silver zinc gallium telluride (AgZn2GaTe4) [I-42m] by r2SCAN+rVV10 and r2SCAN (remark: signs depend on the cell's orientation) => piezoelectric strain coefficient d14 0.6 pC/N, piezoelectric strain coefficient d36 2.5 pC/N
Mg2TeSe [P3m1] by r2SCAN+rVV10 and r2SCAN (remark: signs depend on the cell's orientation) => piezoelectric strain coefficient d15 10.5 pC/N, piezoelectric strain coefficient d22 -2.9 pC/N, piezoelectric strain coefficient d31 4.5 pC/N, piezoelectric strain coefficient d33 -10.1 pC/N
ZrTiO4 (zirconium titanate) [P21212] by r2SCAN meta-GGA (remark: signs depend on the cell's orientation) => piezoelectric strain coefficient d14 6.1 pC/N, piezoelectric strain coefficient d25 2.6 pC/N, piezoelectric strain coefficient d36 -5.7 pC/N
Se2O2F2 [C2] by r2SCAN+rVV10 and r2SCAN (remark: signs depend on the cell's orientation) => piezoelectric strain coefficient d34 18.2 pC/N, piezoelectric strain coefficient d36 -1.9 pC/N